Pt2GeSn in Pmma, orthorhombic by HSE12 (remark: doubtful: it includes the strain energy of another functional's geometry) -> total energy with respect to the Pmmn-ordered phase 52.78 meV atom⁻¹
La2AsSe in C2/c, monoclinic by HSE (remark: doubtful: it includes the strain energy of another functional's geometry) -> total energy with respect to the Pmmn-ordered phase -5.027 meV atom⁻¹